Calculated properties

Ag2BeBr4 (space group I-42m) was studied in r2SCAN+rVV10, where its me* (DOS) equals 0.31 mₑ, its Nc at 300 K equals 4.4e+18 cm^-3, its energy difference between the first and second conduction bands equals 2.56 eV, its effective mass of a hole (m*h) equals 1.8 mₑ, its DOS effective mass m*_DOS (holes) equals 2.7 mₑ and its effective density of states in the valence band at 300 K equals 1.1e+20 cm^-3. Within PBEsol, hexagonal CdS (started as wurtzite) (remark: doubtful) is found to have an average electronic part of the relative permittivity of 6.285 and a directionally averaged long-wavelength refractive index of 2.507. In the lab, it shows an electronic permittivity of 5.2 (wurtzite, 298 K) and a refractive index of 2.34 (at 1064 nm). ordered InAs0.875P0.125 (space group F-43m) (at 600 K) was studied in r2SCAN+rVV10, where its lattice component of thermal conductivity (κl) equals 10 W/m-K, its kL (no isotope scattering) equals 10 W/m-K, its κph with boundary scattering for 100 nm grains equals 4.0 W/m-K, its phonon thermal diffusivity Dph equals 6.8 mm²/s, its constant-volume heat capacity equals 1.47 MJ/(m³ K) and its anharmonic phonon linewidth as a percentage of phonon frequency (weighted by heat capacity) equals 2.3. C10H15ClN4O4 (space group P21) was studied in r2SCAN+rVV10, where its average Bader volume of C equals 7.4 Å3, its average Bader volume of H equals 5.8 Å3, its average Bader volume of O equals 14.8 Å3, its average Bader volume of N equals 11.0 Å3 and its average Bader volume of Cl equals 30.3 Å3.